Q: What does HSE06 hybrid DFT give for orthorhombic CdHg$_2$Se$_3$ (space group Imm2)?
A: The calculated min. direct gap is 0.37 eV.

Q: What does r2SCAN with HSE06 band edges give for a substitutional Dy impurity at the La site in tetragonal ZnLa$_2$BaS$_5$ (space group I4/mcm)?
A: The number of unpaired non-4f electrons (q = +1) is 1 and the number of unpaired non-4f electrons (q = 0) is 0.00.

Q: What does HSE06 hybrid DFT give for Mo(110)/4H-SiC(0001) contact with Zr substituted for Mo at the interface (1.22·10¹⁴ at./cm²) (remark: the contact is strongly strained; an idealized interface; the same calculation in r2SCAN failed its lab check on Si and Ge)?
A: The E$_{seg}$ (from bulk Mo) is -1.21 eV.

Task: estimate the r2SCAN meta-GGA result for monoclinic CrMnKSe$_3$ (space group P2$_1$/m).
Answer: electron effective mass m* 6.90 m_e

Q: What does r2SCAN+rVV10 give for orthorhombic ZrNaCsTe$_3$ (space group Cmcm)?
A: The E_above_hull is 52 meV per atom, the crystal binding energy relative to isolated atoms is 3.71 eV/atom, the calculated density is 4.36 g/cm³ and the ΔE$_f$ with SOC is -1.142 eV/atom.

Task: estimate the r2SCAN+rVV10 result for MgAl2Se2S2 (space group R-3m) (at 300 K).
Answer: median heat-carrier speed in the least thermally conductive direction 1.7 km s⁻¹ and median τ$_{ph}$ (heat carriers, lowest-κ direction) 69 ps

Q: What does r2SCAN meta-GGA give for Ca6AgAl2 (space group Immm)?
A: The J$_s$ is 0.004 T and the spin polarisation at the Fermi level is 3 %.

Task: estimate the WC result for rhombohedral TiZn$_2$GeO$_6$ (space group R3).
Answer: V/N 10.0 A^3/atom

Q: What does r2SCAN+U+rVV10 give for triclinic PuCuKCl$_6$ (space group P$\bar{1}$)?
A: The copper electric field gradient (V$_{zz}$) is -5.69 ×10²¹ V/m², the Cu quadrupolar asymmetry parameter η$_Q$ is 0.04, the Cu quadrupolar coupling magnitude is 30.3 MHz and the highest-frequency Cu NQR line is 15.1 MHz.

Task: estimate the r2SCAN meta-GGA result for tetragonal NpLuO$_4$ (space group P4/mmm).
Answer: electron density-of-states effective mass 2.4 m_e, effective density of states in the conduction band at room temperature 9.4e+19 per cm³, energy of the next same-spin conduction band above the lowest conduction band 0.82 eV, opposite-spin CB edge relative to the overall CB minimum 0.92 eV, hole eff. mass 5.2 m_e and density-of-states mass m$_d$* for holes 5.1 m_e

Task: estimate the r2SCANh result for dolomite-type SrSnB$_2$O$_6$.
Answer: static dielectric constant 8.7

Task: estimate the r2SCAN meta-GGA result for tetragonal Sn$_4$Pd$_3$Sr$_2$Ge (space group P$\bar{4}$m2).
Answer: Fermi-level DOS projected onto Sr 4d orbitals (per eV per Sr atom) 0.34, Fermi-level DOS projected onto Pd 4d orbitals (per eV per Pd atom) 0.21, Fermi-level DOS projected onto Sn 5s orbitals (per eV per Sn atom) 0.059, Fermi-level DOS projected onto Sn 5p orbitals (per eV per Sn atom) 0.40, Fermi-level DOS projected onto Ge 4s orbitals (per eV per Ge atom) 0.094 and Fermi-level DOS projected onto Ge 4p orbitals (per eV per Ge atom) 0.21

Task: estimate the r2SCAN meta-GGA result for Tl3RuBr2F6 (space group C2/m).
Answer: calculated electronic band gap E$_g$ with SOC included 0.00 eV

Task: estimate the r2SCAN meta-GGA result for monoclinic gallium(III) sulfide.
Answer: α$_e$ 0.829, binding energy of the electron polaron 28 meV, electron polaron effective mass 0.33 m_e, valence-band Fröhlich constant 2.00, hole-polaron binding energy E$_b$ 72 meV and ⟨ħω_LO⟩ 33 meV

Task: estimate the HISS result for monoclinic BiPb$_2$SbSe$_5$ (space group Cm).
Answer: calculated band gap 1.18 eV

Task: estimate the MS-PBEl result for the neutral Ta vacancy (site 2 of 3) in monoclinic W$_6$Ta$_5$Hf (space group C2/m) (24 atoms per supercell).
Answer: electronic density of states near the Fermi level (within about 0.4 eV) 0.922 states/eV per atom